DFT results

Q: What does r²SCAN+rVV10 shifted to the HSE06 gap give for C17H8Br2F4O2 (space group P-1, triclinic)?
A: The theoretical blueshift of the absorption onset from the bandgap is 0.39 eV, the direct-transition absorption onset at α = 10 × 10⁴ cm⁻¹ is 3.57 eV, the 589 nm absorption coefficient due to k-conserving transitions is 0.00 per μm and the maximum theoretical PV efficiency for a 0.5-micrometer-thick absorber (direct absorption only) is 6.1 %.

Q: What does r²SCAN+rVV10 shifted to the HSE06 gap give for RbKMg2P2 (space group P4mm, tetragonal)?
A: The theoretical blueshift of the absorption onset from the bandgap is 0.11 eV, the direct-transition absorption onset at α = 10 × 10⁴ cm⁻¹ is 3.31 eV, the 589 nm absorption coefficient due to k-conserving transitions is 0.00 per μm and the maximum theoretical PV efficiency for a 0.5-micrometer-thick absorber (direct absorption only) is 10.8 %.

Task: estimate the r²SCAN shifted to the HSE06 gap result for Y2PoO2 (space group I4/mmm).
Answer: theoretical blueshift of the absorption onset from the bandgap 1.16 eV, direct-transition absorption onset at α = 10 × 10⁴ cm⁻¹ 2.55 eV, 589 nm absorption coefficient due to k-conserving transitions 0.00 per μm and maximum theoretical PV efficiency for a 0.5-micrometer-thick absorber (direct absorption only) 6.2 %

Task: estimate the r²SCAN+rVV10 shifted to the HSE06 gap result for Rb2HgTe2 (space group Ibam).
Answer: theoretical blueshift of the absorption onset from the bandgap 0.28 eV, direct-transition absorption onset at α = 10 × 10⁴ cm⁻¹ 2.71 eV, 589 nm absorption coefficient due to k-conserving transitions 0.00 per μm and maximum theoretical PV efficiency for a 0.5-micrometer-thick absorber (direct absorption only) 13.6 %

Task: estimate the r²SCAN shifted to the HSE06 gap result for K3Sc2US6 (space group C2/m).
Answer: theoretical blueshift of the absorption onset from the bandgap 0.01 eV, direct-transition absorption onset at α = 10 × 10⁴ cm⁻¹ 1.18 eV, 589 nm absorption coefficient due to k-conserving transitions 5.5 per μm and maximum theoretical PV efficiency for a 0.5-micrometer-thick absorber (direct absorption only) 28.8 %

Task: estimate the r²SCAN+U shifted to the HSE06 gap result for Co2PdRhO6 (space group R3).
Answer: theoretical blueshift of the absorption onset from the bandgap 0.13 eV, direct-transition absorption onset at α = 10 × 10⁴ cm⁻¹ 1.95 eV, 589 nm absorption coefficient due to k-conserving transitions 39 per μm and maximum theoretical PV efficiency for a 0.5-micrometer-thick absorber (direct absorption only) 22.5 %

Q: What does r²SCAN shifted to the HSE06 gap give for Li2Ba2UN4 (space group C2/m, monoclinic)?
A: The theoretical blueshift of the absorption onset from the bandgap is 0.03 eV, the direct-transition absorption onset at α = 10 × 10⁴ cm⁻¹ is 2.60 eV, the 589 nm absorption coefficient due to k-conserving transitions is 2.3 per μm and the maximum theoretical PV efficiency for a 0.5-micrometer-thick absorber (direct absorption only) is 22.2 %.

Task: estimate the r²SCAN+rVV10 shifted to the HSE06 gap result for ordered CaTe0.75S0.25 (space group P2/c, monoclinic).
Answer: theoretical blueshift of the absorption onset from the bandgap 0.99 eV, direct-transition absorption onset at α = 10 × 10⁴ cm⁻¹ 3.46 eV, 589 nm absorption coefficient due to k-conserving transitions 0.00 per μm and maximum theoretical PV efficiency for a 0.5-micrometer-thick absorber (direct absorption only) 1.8 %